Computed values

orthorhombic Ge2Pd4Si2Zr3 (Immm)
functional: r2SCAN
electric field gradient (EFG) V_zz at palladium nuclei: -1.81 ×10²¹ V/m²
asymmetry parameter of the electric field gradient at Pd: 0.87
Pd NQCC (absolute value): 28.9 MHz
highest pure quadrupole resonance frequency of palladium: 7.82 MHz
electric field gradient (EFG) V_zz at germanium nuclei: 8.83 ×10²¹ V/m²
asymmetry parameter of the electric field gradient at Ge: 0.14

tetragonal HfNb4Ta5 (P4/mmm)
functional: r2SCAN
electric field gradient (EFG) V_zz at hafnium nuclei: -6.09 ×10²¹ V/m²
asymmetry parameter of the electric field gradient at Hf: 0.00
Hf NQCC (absolute value): 496 MHz
highest pure quadrupole resonance frequency of hafnium: 106 MHz